La3Ga4 (space group Immm) | GGA-PBEsol | unit cell volume 352.2 Å³ | number of atoms in the cell 14 | volume per atom 25.16 Å³
Rh₃Hf (space group Pm-3m) | r²SCAN | unit cell volume (4 atoms) 60.04 Å³
Al₂Mg₂Se₅ (space group P-3m1) | optB86b-vdW | unit cell volume (9 atoms) 210.7 Å³
USr₂O₅ (space group P2₁/c) | r²SCAN | unit cell volume 520.3 Å³ | number of atoms in the cell 32
NiIr₄ (space group R-3m) | GGA-PBEsol | unit cell volume (hexagonal axes, Z = 3) 201.5 Å³
Sc₂GeS (space group I4₁/amd) | r²SCAN | unit cell volume (16 atoms) 310.7 Å³
GaFeLa₃S₇ (space group P6₃) | r²SCAN | unit cell volume 548.6 Å³ | number of atoms in the cell 24
AlCdAsSe (space group R3m) | r2SCAN+D3(BJ) | unit cell volume (hexagonal axes, Z = 3) 300.1 Å³
CuGaInO₄ (space group R3m) | GGA-PBE | unit cell volume (hexagonal axes) 256.8 Å³ | number of formula units Z 3 | volume per atom 12.23 Å³
TiAg₂K₂Se₄ (space group C222) | rSCAN | unit cell volume (Z = 2) 502.7 Å³
ErSeI (space group Pmmn) | rev-vdW-DF2 | unit cell volume 204.1 Å³ | number of atoms in the cell 6
Li2SrGa2 (space group I4/mmm) | PET-OMat-S (machine-learned potential) | unit cell volume 224.1 Å³ | number of atoms in the cell 10 | volume per atom 22.41 Å³
Co₂O₃ (space group Ia-3) | r²SCAN | unit cell volume 695.3 Å³ | number of atoms in the cell 80 | volume per atom 8.691 Å³
Sn₂O₃ (space group R-3) | r²SCAN | unit cell volume (hexagonal axes, Z = 6) 532.2 Å³
CdHg4Te5 (space group I-4m2) | GGA-PBEsol | unit cell volume 694.4 Å³ | number of atoms in the cell 20 | volume per atom 34.72 Å³
NbSn2S6 (space group P-31m) | vdW-DF | unit cell volume 225.0 Å³ | number of formula units Z 1
LaCuOS (space group P4/nmm) | GGA-PBEsol | unit cell volume 129.9 Å³ | number of atoms in the cell 8
TaAg₂LiSe₄ (space group P-42m) | GGA-PBEsol | unit cell volume 229.5 Å³ | number of formula units Z 1 | volume per atom 28.69 Å³
ZnSiN2 (space group R3m) | r2SCAN+rVV10 | unit cell volume (hexagonal axes) 124.6 Å³ | number of atoms in the cell 12
V₃BiPb₃O₁₂ (space group Cc) | HSEsol | unit cell volume (Z = 4) 1227 Å³
PbGe₅C₂ (space group P3m1) | GFN1-xTB (tight binding) | unit cell volume 151.3 Å³ | number of formula units Z 1
TaFeSr₂O₆ (space group Fm-3m) | r²SCAN (remark: not the ground state) | unit cell volume 503.3 Å³ | number of formula units Z 4
ZnCdTe₂ (space group P3m1) | GGA-PBE | unit cell volume 130.2 Å³ | number of formula units Z 1
AlGaNP (space group P3m1) | GGA-PBEsol | unit cell volume 60.11 Å³ | number of atoms in the cell 4